According to r²SCAN+rVV10, Bi3 Cl10 Te2 (space group P-1, No. 2) has a volume of the conventional unit cell (30 atoms) of 866.4 Å³ and a volume per atom of 28.88 Å³.